[PBE] monoclinic yttrium oxytungstate in C2/c, No. 15: magnetic moment per formula unit = 0.00 μB
[r2SCAN] Ca4MnO6 in R-3c: magnetic moment per formula unit = 0.00 μB
[r²SCAN+rVV10] monoclinic Ba₃Sb₂B₂Se₈ in C2/m, No. 12: magnetic moment per formula unit = 0.00 μB
[HSE06+D3] tetragonal cadmium indium selenide in I4̄2m, No. 121: magnetic moment per formula unit = 0.00 μB
[HSE06] monoclinic LiZnGaO₃ in P2₁, No. 4: magnetic moment per formula unit = 0.00 μB
[BEEF-vdW] cubic NbMn₂Ga in Fm3̄m, No. 225: magnetic moment per formula unit = 2.00 μB
[r2SCAN] hexagonal LaRh₂Cu₃ in P6/mmm, No. 191: magnetic moment per formula unit = 0.00 μB
[r²SCAN+rVV10] monoclinic AuTeSe in P2/c, No. 13: magnetic moment per formula unit = 0.00 μB
[r2SCAN] Hf2NbFe4Ge4 in Immm (remark: another spin order may be lower): magnetic moment per formula unit = 7.39 μB
[PBE] zircon-type terbium chromate(V) (remark: 4f moments left out): magnetic moment per formula unit = 1.00 μB
[r2SCAN] triclinic Ga₇TcSi₈O₂₈ in P1, No. 1: magnetic moment per formula unit = 4.00 μB
[r2SCAN] orthorhombic Na₂MnCl₄ in Pbam, No. 55: magnetic moment per formula unit = 0.00 μB
[PBEsol] tetragonal barium imide in I4mm, No. 107: magnetic moment per formula unit = 0.00 μB
[PBE] hexagonal Ca₅Pb₃ in P6₃/mcm, No. 193: magnetic moment per formula unit = 0.00 μB
[r2SCAN] trigonal Ni₂Ir₁₁CdSn₁₂Bi₂ in P3̄m1, No. 164: magnetic moment per formula unit = 0.00 μB
[r2SCAN] orthorhombic Sc₃BO₆ in Cmc2₁, No. 36: magnetic moment per formula unit = 0.00 μB
[vdW-DF2] trigonal Li₉Mg₂CoO₃ in P3̄m1, No. 164 (remark: another spin order may be lower): magnetic moment per formula unit = 0.94 μB
[r²SCAN+rVV10] C12H24MnN6O8 in P-1: magnetic moment per formula unit = 5.00 μB
[r2SCAN] triclinic Ca₁₂CuMg₅Ir₆O₃₆ in P1̄, No. 2 (remark: the magnetic order is undecided): magnetic moment per formula unit = 5.00 μB
[r2SCAN] YZrCu2 in Fm-3m (remark: doubtful; another spin order may be lower): magnetic moment per formula unit = 0.88 μB
[r2SCAN] In2O(PO4) in P-1: magnetic moment per formula unit = 0.00 μB
[r2SCAN] rhombohedral Na₄Mn₃PaSe₈ in R3̄m, No. 166: magnetic moment per formula unit = 14.00 μB
[r2SCAN] hexagonal Y₁₀FeCd₃ in P6₃/mmc, No. 194: magnetic moment per formula unit = 0.00 μB
[PBE+U] SrLuFe4O7 in Cc (remark: another spin order may be lower): magnetic moment per formula unit = 1.00 μB